DFT results

TiV5C3 (C2/m); r²SCAN; volume per atom: 11.3 Å^3/atom